First-principles data

Crystal & Symmetry & Case & Functional & Remark & Result \\
\hline
tetragonal AgCuCdSiSe$_{4}$ & I$\bar{4}$, No. 82 & hole-type charge carriers & HSE06 + SOC & - & maximum power factor divided by relaxation time at 300 K with a Seebeck coefficient magnitude of at least 100 μV/K 14 ×10¹⁰ W/(m K² s) \\
monoclinic Ca$_{2}$Mg$_{5}$Si$_{8}$O$_{22}$F$_{2}$ & C2/m, No. 12 & electron carriers & HSE06 + SOC & - & peak thermoelectric power factor per relaxation time at 300 K 2.9 ×10¹⁰ W/(m K² s); peak thermoelectric power factor per relaxation time at 600 K 7.9 ×10¹⁰ W/(m K² s); peak thermoelectric power factor per relaxation time at 900 K 15 ×10¹⁰ W/(m K² s) \\
tetragonal NdSF & P4/nmm, No. 129 & hole-type charge carriers & r²SCAN + SOC & - & peak thermoelectric power factor per relaxation time at 300 K 9.7 ×10¹⁰ W/(m K² s); peak thermoelectric power factor per relaxation time at 600 K 32 ×10¹⁰ W/(m K² s); peak thermoelectric power factor per relaxation time at 900 K 57 ×10¹⁰ W/(m K² s) \\
rhombohedral BiMgO$_{3}$ & R3, No. 146 & hole-type charge carriers & r²SCAN + SOC & The undoped crystal's own electrons and holes change the coefficient by 10 μV/K or more up to 10¹⁸ per cm³ at 900 K, and the second set's often at heavier doping and lower temperature too. Those values hang on the gap, and on giving electrons and holes the same relaxation time. r2SCAN usually makes a gap too narrow. HSE06 gives these bands a gap of 1.97 eV & peak thermoelectric power factor per relaxation time at 300 K 13 ×10¹⁰ W/(m K² s); peak thermoelectric power factor per relaxation time at 600 K 22 ×10¹⁰ W/(m K² s); peak thermoelectric power factor per relaxation time at 900 K 24 ×10¹⁰ W/(m K² s) \\
monoclinic RuPSe & P2$_{1}$/c, No. 14 & electron carriers & HSE06 + SOC & - & peak thermoelectric power factor per relaxation time at 300 K 7.2 ×10¹⁰ W/(m K² s); peak thermoelectric power factor per relaxation time at 600 K 20 ×10¹⁰ W/(m K² s); peak thermoelectric power factor per relaxation time at 900 K 39 ×10¹⁰ W/(m K² s) \\
tetragonal LiBeAs & P4/nmm, No. 129 & electron carriers & HSE06 + SOC & - & peak thermoelectric power factor per relaxation time at 300 K 26 ×10¹⁰ W/(m K² s); peak thermoelectric power factor per relaxation time at 600 K 69 ×10¹⁰ W/(m K² s); peak thermoelectric power factor per relaxation time at 900 K 110 ×10¹⁰ W/(m K² s) \\
hexagonal ScIr$_{3}$B$_{4}$ & P6$_{3}$/m, No. 176 & hole-type charge carriers & r²SCAN + SOC & The undoped crystal's own electrons and holes change the coefficient by 10 μV/K or more up to 10²¹ per cm³ at 300 K, up to 10²¹ at 600 K and up to 10²¹ at 900 K, and the second set's often at heavier doping and lower temperature too. Those values hang on the overlap, and on giving electrons and holes the same relaxation time. r2SCAN can close a real gap. HSE06 gives these bands no gap & peak thermoelectric power factor per relaxation time at 300 K 3.5 ×10¹⁰ W/(m K² s); peak thermoelectric power factor per relaxation time at 600 K 4.4 ×10¹⁰ W/(m K² s); peak thermoelectric power factor per relaxation time at 900 K 2.2 ×10¹⁰ W/(m K² s) \\
RhSbAs & P21/c & electrons & HSE06 + SOC & - & maximum power factor divided by relaxation time at 300 K with a Seebeck coefficient magnitude of at least 100 μV/K 9.7 ×10¹⁰ W/(m K² s) \\
monoclinic Sr(H$_{2}$PO$_{2}$)$_{2}$ & C2/c, No. 15 & hole-type charge carriers & r²SCAN + SOC & - & peak thermoelectric power factor per relaxation time at 300 K 12 ×10¹⁰ W/(m K² s); peak thermoelectric power factor per relaxation time at 600 K 17 ×10¹⁰ W/(m K² s); peak thermoelectric power factor per relaxation time at 900 K 17 ×10¹⁰ W/(m K² s) \\
trigonal GaSiO$_{3}$ & P$\bar{3}$1m, No. 162 & hole-type charge carriers & r²SCAN + SOC & - & maximum power factor divided by relaxation time at 300 K with a Seebeck coefficient magnitude of at least 100 μV/K 5.2 ×10¹⁰ W/(m K² s); maximum power factor divided by relaxation time at 600 K with a Seebeck coefficient magnitude of at least 100 μV/K 23 ×10¹⁰ W/(m K² s) \\
tetragonal AgInGeTe$_{4}$ & I$\bar{4}$, No. 82 & electron carriers & r²SCAN + SOC & The undoped crystal's own electrons and holes change the coefficient by 10 μV/K or more up to 10¹⁹ per cm³ at 900 K, and the second set's often at heavier doping and lower temperature too. Those values hang on the gap, and on giving electrons and holes the same relaxation time. r2SCAN usually makes a gap too narrow. HSE06 gives these bands a gap of 1.10 eV & peak thermoelectric power factor per relaxation time at 300 K 8.6 ×10¹⁰ W/(m K² s); peak thermoelectric power factor per relaxation time at 600 K 24 ×10¹⁰ W/(m K² s); peak thermoelectric power factor per relaxation time at 900 K 34 ×10¹⁰ W/(m K² s) \\
Cu2CdGeTe3S & Cm & holes & HSE06 + SOC & - & peak thermoelectric power factor per relaxation time at 300 K 6.5 ×10¹⁰ W/(m K² s); peak thermoelectric power factor per relaxation time at 600 K 24 ×10¹⁰ W/(m K² s); peak thermoelectric power factor per relaxation time at 900 K 45 ×10¹⁰ W/(m K² s) \\
monoclinic SrMgP$_{2}$O$_{7}$ & P2$_{1}$/c, No. 14 & electron carriers & r²SCAN + SOC & - & peak thermoelectric power factor per relaxation time at 300 K 2.9 ×10¹⁰ W/(m K² s); peak thermoelectric power factor per relaxation time at 600 K 8.1 ×10¹⁰ W/(m K² s); peak thermoelectric power factor per relaxation time at 900 K 14 ×10¹⁰ W/(m K² s) \\
rhombohedral BiSbTe$_{3}$ & R3m, No. 160 & electron carriers & HSE06 + SOC & - & peak thermoelectric power factor per relaxation time at 300 K 6.7 ×10¹⁰ W/(m K² s); peak thermoelectric power factor per relaxation time at 600 K 14 ×10¹⁰ W/(m K² s); peak thermoelectric power factor per relaxation time at 900 K 33 ×10¹⁰ W/(m K² s) \\
tetragonal SmCuP$_{2}$ & I4/mmm, No. 139 & hole-type charge carriers & hybrid DFT (HSE06) & - & peak thermoelectric power factor per relaxation time at 300 K 0.0094 ×10¹⁰ W/(m K² s) \\
orthorhombic HfTiO$_{4}$ & Cmmm, No. 65 & hole-type charge carriers & r²SCAN + SOC & - & peak thermoelectric power factor per relaxation time at 300 K 5.9 ×10¹⁰ W/(m K² s); peak thermoelectric power factor per relaxation time at 600 K 16 ×10¹⁰ W/(m K² s); peak thermoelectric power factor per relaxation time at 900 K 31 ×10¹⁰ W/(m K² s) \\
monoclinic BaAgInSe$_{3}$ & P2$_{1}$/m, No. 11 & electron carriers & HSE06 + SOC & - & peak thermoelectric power factor per relaxation time at 300 K 3.0 ×10¹⁰ W/(m K² s); peak thermoelectric power factor per relaxation time at 600 K 13 ×10¹⁰ W/(m K² s); peak thermoelectric power factor per relaxation time at 900 K 22 ×10¹⁰ W/(m K² s) \\
chalcopyrite ZnGeP$_{2}$ & I$\bar{4}$2d, No. 122 & electron carriers & HSE06 + SOC & - & maximum power factor divided by relaxation time at 300 K with a Seebeck coefficient magnitude of at least 100 μV/K 10 ×10¹⁰ W/(m K² s) \\
zircon LuVO$_{4}$ & - & electron carriers & HSE06 + SOC & - & peak thermoelectric power factor per relaxation time at 300 K 4.4 ×10¹⁰ W/(m K² s); peak thermoelectric power factor per relaxation time at 600 K 12 ×10¹⁰ W/(m K² s); peak thermoelectric power factor per relaxation time at 900 K 20 ×10¹⁰ W/(m K² s) \\
hexagonal WO$_{3}$ & P6$_{3}$/mcm, No. 193 & hole-type charge carriers & HSE06 + SOC & - & peak thermoelectric power factor per relaxation time at 300 K 25 ×10¹⁰ W/(m K² s); peak thermoelectric power factor per relaxation time at 600 K 49 ×10¹⁰ W/(m K² s); peak thermoelectric power factor per relaxation time at 900 K 63 ×10¹⁰ W/(m K² s) \\
monoclinic Cu$_{2}$HfS$_{3}$ & P2$_{1}$/m, No. 11 & electron carriers & r²SCAN + SOC & The undoped crystal's own electrons and holes change the coefficient by 10 μV/K or more up to 10¹⁸ per cm³ at 600 K and up to 10¹⁹ at 900 K, and the second set's often at heavier doping and lower temperature too. Those values hang on the gap, and on giving electrons and holes the same relaxation time. r2SCAN usually makes a gap too narrow & peak thermoelectric power factor per relaxation time at 300 K 14 ×10¹⁰ W/(m K² s); peak thermoelectric power factor per relaxation time at 600 K 22 ×10¹⁰ W/(m K² s); peak thermoelectric power factor per relaxation time at 900 K 28 ×10¹⁰ W/(m K² s) \\
beta-Y$_{2}$Si$_{2}$O$_{7}$ & C2/m, No. 12 & electron carriers & r²SCAN + SOC & - & maximum power factor divided by relaxation time at 300 K with a Seebeck coefficient magnitude of at least 100 μV/K 3.1 ×10¹⁰ W/(m K² s); maximum power factor divided by relaxation time at 600 K with a Seebeck coefficient magnitude of at least 100 μV/K 8.6 ×10¹⁰ W/(m K² s); maximum power factor divided by relaxation time at 900 K with a Seebeck coefficient magnitude of at least 100 μV/K 18 ×10¹⁰ W/(m K² s) \\
BaCdSb2 & I4/mmm & electrons & r²SCAN + SOC & The undoped crystal's own electrons and holes change the coefficient by 10 μV/K or more up to 10²⁰ per cm³ at 300 K, up to 10²⁰ at 600 K and up to 10²⁰ at 900 K, and the second set's often at heavier doping and lower temperature too. Those values hang on the overlap, and on giving electrons and holes the same relaxation time. r2SCAN can close a real gap & peak thermoelectric power factor per relaxation time at 300 K 49 ×10¹⁰ W/(m K² s) \\
brannerite-type ZnV$_{2}$O$_{6}$ & C2/m, No. 12 & hole-type charge carriers & r²SCAN + SOC & - & peak thermoelectric power factor per relaxation time at 300 K 12 ×10¹⁰ W/(m K² s); peak thermoelectric power factor per relaxation time at 600 K 29 ×10¹⁰ W/(m K² s); peak thermoelectric power factor per relaxation time at 900 K 39 ×10¹⁰ W/(m K² s) \\